Simulation summary

We ran SevenNet-l3i5 (machine-learned potential) on NpNi2Ge2 [P4/mmm] and found that its volume of the unit cell is 162.8 Å³ and its number of formula units Z is 2.

When orthorhombic ruthenium diboride is calculated with PBEsol, the volume of the unit cell (6 atoms) is 53.04 Å³.

We ran PBEsol on D022-type trinickel aluminide and found that its unit cell volume (Z = 2) is 87.57 Å³.

When thallium magnesium iodide (TlMgI3) [Pnma, No. 62] is calculated with r2SCAN, the cell volume (20 atoms) is 729.0 Å³.

When the Hf-Rh-Zn compound Hf2RhZn [P4/mmm, No. 123] is calculated with r2SCAN+SOC, the conventional cell volume (4 atoms) is 69.73 Å³.

When TaNb5V4 [Amm2] is calculated with PET-MAD-S 1.6 (machine-learned potential), the volume of the unit cell is 327.8 Å³ and the number of formula units Z is 2.

When stannite-type copper cadmium tin selenide is calculated with PBEsol+D3(BJ), the unit cell volume (16 atoms) is 372.2 Å³ and the volume per atom is 23.26 Å³.

When As2Be3InP [P-6m2, No. 187] is calculated with PBE, the unit cell volume (Z = 1) is 121.4 Å³.

We ran optB88-vdW on zirconium tungsten nitride (ZrW4N5) [I4/m, No. 87] and found that its unit cell volume is 219.9 Å³ and its number of atoms in the cell is 20.

When lead sulfate (PbSO4) [Ama2, No. 40] is calculated with r2SCAN+rVV10, the unit cell volume is 316.6 Å³ and the number of atoms in the cell is 24.

When Cd6Sb2Te4Zn [C2, No. 5] is calculated with r2SCAN+rVV10, the conventional cell volume (52 atoms) is 1670 Å³.

When CuPt-ordered InGaP2 [R3m] is calculated with r2SCAN, the cell volume V (hexagonal axes) is 275.8 Å³ and the number of atoms in the cell is 12.

When β-tin selenide [Cmcm, No. 63] is calculated with rev-vdW-DF2, the unit-cell volume is 214.2 Å³ and the number of formula units Z is 4.

When KInO2 [P63/mmc] is calculated with SevenNet-0 (machine-learned potential), the volume of the unit cell is 121.0 Å³ and the number of formula units Z is 2.

We ran LDA on BGaInSb3 [Cc, No. 9] and found that its volume of the unit cell (Z = 4) is 609.3 Å³.

We ran PET-MAD-S 1.6 (machine-learned potential) on strontium calcium cadmium antimonide (SrCaCd4Sb4) [C2/m, No. 12] and found that its unit cell volume is 596.0 Å³ and its number of atoms in the cell is 20.

When cesium calcium hydride (Cs2CaH4) [I4/mmm, No. 139] is calculated with r2SCAN+rVV10, the volume of the unit cell is 318.1 Å³ and the number of formula units Z is 2.

We ran PBEsol on the Pb-Sn compound PbSn [R-3m, No. 166] and found that its cell volume (hexagonal axes, 6 atoms) is 170.0 Å³.

We ran PBE+D3(BJ) on lutetium fluoride (LuF3) [P-3m1, No. 164] and found that its volume of the conventional unit cell is 56.88 Å³ and its number of atoms in the cell is 4.

When trirutile-type lithium hexafluorotitanate is calculated with SevenNet-l3i5 (machine-learned potential), the volume of the unit cell (18 atoms) is 201.9 Å³.

When Cu2Si [P4/nmm] is calculated with r2SCAN, the unit-cell volume is 76.07 Å³, the number of atoms in the cell is 6 and the volume per atom is 12.68 Å³.

We ran PBEsol on BC4LiP4 [P-43m, No. 215] and found that its cell volume V is 277.7 Å³ and its number of formula units Z is 1.

When defect chalcopyrite cadmium gallium selenide [I-4, No. 82] is calculated with PBE, the unit cell volume is 378.2 Å³ and the number of atoms in the cell is 14.

We ran PBEsol on copper silver phosphide (CuAgP4) [P2_1/c, No. 14] and found that its cell volume (Z = 4) is 404.6 Å³.